Simulation summary

compound, symmetry, functional, remark, E_form [eV per atom]
CsRbKAuPb3Sn, P21/m, r2SCAN+rVV10, -, -0.4
CsTlFeBr4, P21/m, r2SCAN+U+rVV10, -, -1.2
LiFeP2O7, P21, r2SCAN+U, -, -2.4
Ba2Mg3InGe4, P-4m2, r2SCAN meta-GGA, -, -0.5
Cs4O, I41/amd, rev-vdW-DF2, -, -0.7
Nd2PtCu, Amm2, DFT (PBEsol), -, -0.5
BaMg3Pd, Pm-3m, r2SCAN meta-GGA, -, -0.3
ZrSeS, P3m1, PBE0, -, -1.7
Ba2AuAg3Sn4, P-4m2, BEEF-vdW, -, -0.4
Ba2Pd6ZnB, R-3m, r2SCAN meta-GGA, -, -0.5
Sc2Cu2In, P4/mbm, AM05, doubtful: it includes the strain energy of another functional's geometry, -0.4
BeHg4S4Se, R3m, r2SCAN+D4, -, -0.4